DFT results

AgCu (space group P2<sub>1</sub>/m), -1.5% axial strain in the [001] direction by EAM (force field) => strain energy per atom 0.908 meV per atom, uniaxial stress (tension positive) -1.361 GPa
Sc<sub>2</sub>RuZn (space group P4/mmm) by DFT (r2SCAN) => plasma energy ħω_p 5.28 eV, root-mean-square Fermi velocity 5.71 ×10⁵ m/s, λ × ρ<sub>0</sub> 10.4 ×10⁻¹⁶ Ω m², minimum plasma energy ħω_p 5.01 eV, maximum plasma energy ħω_p 5.79 eV, product of resistivity and electron mean free path along the most favourable axis 8.94 ×10⁻¹⁶ Ω m²
Li<sub>3</sub>CuO<sub>3</sub> (space group P4<sub>2</sub>/mnm) by DFT (r2SCAN) => splitting of the top two valence bands 0.00 eV
Sr<sub>2</sub>SnF<sub>8</sub> (space group C2/m), free holes by HSE06 + SOC => (PF/τ)_max (300 K) 17 ×10¹⁰ W/(m K² s), (PF/τ)_max (600 K) 18 ×10¹⁰ W/(m K² s), (PF/τ)_max (900 K) 19 ×10¹⁰ W/(m K² s)